{"formula": "WS2 monolayer with an a-BO0.6N0.6 overlayer", "xc": "r²SCAN with hybrid band edges", "remark": "a learned potential made the glass; this method failed its lab check", "electron barrier [eV]": 2.355, "hole barrier [eV]": 2.454}
{"formula": "Y6Ga2O", "sg": "P21/c, #14", "xc": "r2SCAN", "volume [Å³ per atom]": 24.9}
{"formula": "Mg2TeSe", "sg": "Cm", "case": "electrons", "xc": "r²SCAN+SOC", "Seebeck coefficient at 300 K (doping 1e+18 per cm³) [μV/K]": -297, "Seebeck coefficient at 300 K (doping 1e+19 per cm³) [μV/K]": -123, "Seebeck coefficient at 300 K (doping 1e+20 per cm³) [μV/K]": -49}
{"formula": "Ca4GeSe5", "sg": "I4", "xc": "r²SCAN+rVV10", "mean on site force constant (Ca) [N/m]": 80, "mean on site force constant (Ge) [N/m]": 58, "mean on site force constant (Se) [N/m]": 83}
{"formula": "AgCd2AlSe4", "sg": "I-42m", "case": "at 300 K", "xc": "r²SCAN+rVV10", "lattice thermal conductivity within one 100 nm grain (a) [W/(m K)]": 0.98, "lattice thermal conductivity within one 100 nm grain (b) [W/(m K)]": 0.98, "lattice thermal conductivity within one 100 nm grain (c) [W/(m K)]": 0.90}
{"formula": "Y2RhIrSi2", "sg": "Pmc21, #26", "xc": "r2SCAN", "volume [Å³ per atom]": 17.9}
{"formula": "VNbTaO6", "sg": "P42nm, #102", "xc": "r2SCAN", "remark": "not the ground state", "largest spin moment on one atom [μB]": 2.336}
{"formula": "Zn3SnSeTe3", "sg": "P4/mmm, #123", "xc": "HSE06", "lowest optical phonon at the zone centre (negative if imaginary) [cm⁻¹]": -114.1}
{"formula": "Na2CeO3", "sg": "C2/m, #12", "xc": "r²SCAN shifted to the HSE06 gap", "refractive index at long wavelengths": 1.87, "electronic permittivity": 3.49, "refractive index at 589 nm": 1.91, "birefringence at long wavelengths": 0.120, "birefringence at 589 nm": 0.135, "Abbe number": 26}
{"formula": "LiGaO2", "sg": "Fd-3m, #227", "case": "H_i defect", "xc": "the study of a defect in HSE06 (with r²SCAN's lattice and size correction)", "defect's donor level by HSE06, below the conduction-band bottom [eV]": 0.62, "defect's acceptor level by HSE06, above the valence-band top [eV]": 5.25, "defect's deepest level by HSE06, from the nearer band edge [eV]": 0.62, "formation energy of interstitial H⁺ at the valence-band top, from H2 gas, by HSE06 [eV]": -2.06}
{"formula": "NaBa4B10O18ClF2", "sg": "P21/c, #14", "xc": "r2SCAN", "distance to the next valence band [eV]": 0.00}
{"formula": "MgNi3F8", "sg": "R-3m, #166", "xc": "r²SCAN+U+rVV10", "mean Bader basin volume (Mg) [Å³]": 4.6, "mean Bader basin volume (Ni) [Å³]": 8.9, "mean Bader basin volume (F) [Å³]": 12.8}
{"formula": "ZrSn2Se6", "sg": "R-3, #148", "xc": "rVV10", "volume [Å³ per atom]": 27.0}
{"formula": "C10H23N2O2PS2", "sg": "P-1, #2", "xc": "r²SCAN+SOC", "valence spin splitting [meV]": 0.00, "valence spin splitting coefficient α [eV Å]": 0.00, "conduction spin splitting [meV]": 0.00, "conduction spin splitting coefficient α [eV Å]": 0.00}
{"formula": "ScInW2O8", "sg": "P-3m1, #164", "xc": "r²SCAN+U shifted to the HSE06 gap", "refractive index at 589 nm (across c)": 1.96, "refractive index at 589 nm (along c)": 1.98}
{"formula": "Sr2AlSn2", "sg": "Ibam, #72", "xc": "r2SCAN", "electrons per atom (filled shells, Al 3p)": 2.2, "band centre from the Fermi level (filled shells, Al 3p) [eV]": -3.54, "electrons per atom (filled shells, Sn 5s)": 1.5, "band centre from the Fermi level (filled shells, Sn 5s) [eV]": -6.82, "electrons per atom (filled shells, Sn 5p)": 3.6, "band centre from the Fermi level (filled shells, Sn 5p) [eV]": -1.53}
{"formula": "BaNiRuAs2", "sg": "I-4m2, #119", "xc": "r2SCAN", "plasma frequency [eV]": 3.69, "rms Fermi velocity [×10⁵ m/s]": 3.90, "resistivity times mean free path [×10⁻¹⁶ Ω m²]": 15.5, "lowest plasma frequency [eV]": 3.01, "highest plasma frequency [eV]": 3.99, "resistivity times mean free path along best axis [×10⁻¹⁶ Ω m²]": 12.9}
{"formula": "Cs2PtC2", "sg": "P-3m1, #164", "case": "electrons", "xc": "r²SCAN+SOC", "remark": "The undoped crystal's own electrons and holes change the coefficient by 10 μV/K or more up to 10¹⁸ per cm³ at 900 K, and the second set's often at heavier doping and lower temperature too. Those values hang on the gap, and on giving electrons and holes the same relaxation time. r2SCAN usually makes a gap too narrow. HSE06 gives these bands a gap of 1.53 eV", "Seebeck coefficient at 900 K (doping 1e+18 per cm³) [μV/K]": -420, "Seebeck coefficient at 900 K (doping 1e+19 per cm³) [μV/K]": -436, "Seebeck coefficient at 900 K (doping 1e+20 per cm³) [μV/K]": -259, "Seebeck coefficient at 900 K (doping 1e+21 per cm³) [μV/K]": -117}
{"formula": "CuCdF5", "sg": "P-1, #2", "xc": "r2SCAN", "energy above hull [meV/atom]": 18, "cohesive energy [eV/atom]": 3.34, "density [g/cm³]": 4.90}
{"formula": "PrLuO3", "sg": "Pnma, #62", "xc": "r2SCAN", "vibrational free energy (50 K) [meV/atom]": 53, "vibrational free energy (100 K) [meV/atom]": 50, "vibrational free energy (200 K) [meV/atom]": 37, "vibrational free energy (298 K) [meV/atom]": 16, "vibrational free energy (600 K) [meV/atom]": -88, "vibrational free energy (1000 K) [meV/atom]": -283}
{"formula": "P4N6O", "sg": "Pnnm, #58", "case": "As_P defect (next to 4 N), 1 in 16", "xc": "MACE-MPA-0 (machine-learned potential)", "substitution energy [eV]": 3.13}
{"formula": "ZnBeO2", "sg": "P41212", "case": "wavelength: 193, thickness: 1200, diameter: 40, bias: 3, gap: HSE06, bands: semilocal", "xc": "a photodiode's simulation (drift-diffusion, with HSE06's gap and AMSET on r²SCAN's bands)", "photodiode bandwidth [GHz]": 18.72, "quantum efficiency at 193 nm [%]": 100, "bandwidth-efficiency product [GHz]": 18.72, "saturation current density [A/cm²]": 1849.3}
{"formula": "Sc6WO12", "sg": "R-3", "expt.": "formation enthalpy -6577.2 kJ/mol, or -3.5878 eV/atom", "xc": "r2SCAN", "formation energy [eV per atom]": -3.50}
{"formula": "RuPdZnGa", "sg": "Pmmm, #47", "xc": "r2SCAN", "formation energy [eV per atom]": -0.45}
{"formula": "Fe4Pd5Pt", "sg": "P4/mmm, #123", "xc": "r2SCAN", "unscreened plasma energy of free electrons [eV]": 6.27, "least unscreened plasma energy over polarisations [eV]": 5.00, "plasmonic quality −ε1/ε2 at 633 nm": 0.47, "sunlight absorbed by an opaque piece [%]": 32, "daylight through a 10 nm film [%]": 21, "width of hyperbolic range [eV]": 0.00}
{"formula": "MgTe(10-10) covered by TiSi2(021) [Cmcm]", "xc": "r²SCAN+rVV10", "shortest distance across [Å]": 2.63, "interface dipole [eV]": 0.22}
{"formula": "TaW3Mo4", "sg": "Pmm2, #25", "xc": "PBEsol", "remark": "without LO-TO splitting", "highest zone-center phonon frequency [cm⁻¹]": 279}
{"formula": "SiAsTe3", "sg": "R-3, #148", "case": "Se_Te defect, in the growth that favours it most", "xc": "r²SCAN+rVV10 with HSE06 band edges", "formation energy with Fermi level at valence band top (charge 0) [eV]": 0.33, "formation energy with Fermi level at valence band top (charge -2) [eV]": 2.50}
{"formula": "Ba4PtZn3", "sg": "Pmm2, #25", "xc": "r2SCAN", "mean Bader basin volume (Ba) [Å³]": 34.0, "mean Bader basin volume (Pt) [Å³]": 37.7, "mean Bader basin volume (Zn) [Å³]": 32.8}
{"formula": "Zr3Ni2RhGa3", "sg": "P-62m, #189", "xc": "r2SCAN", "shear modulus [GPa]": 68.0, "Young's modulus [GPa]": 178, "Poisson ratio": 0.31, "density [g/cm³]": 8.08, "hydrostatic bulk modulus [GPa]": 156, "universal anisotropy index": 0.78}
{"formula": "Rb6Sn5I6F10", "sg": "C2/m", "xc": "r²SCAN+rVV10 shifted to the HSE06 gap", "refractive index at 589 nm (at 48° from c)": 2.00, "refractive index at 589 nm (at 29° from a)": 2.21, "refractive index at 589 nm (along b)": 3.33}
{"formula": "SiGe", "case": "K migration by the interstitial mechanism, ordered zinc-blende, charge +1", "xc": "RPA+ on HSE06's orbitals", "migration barrier (in all three dimensions) [eV]": 1.51}